Simulation summary

Task: estimate the r2SCAN+U result for trigonal francium vanadium oxide (Fr3V3O8) (P-3m1, No. 164).
Answer: conduction-band effective mass parallel to the ab plane 32 m₀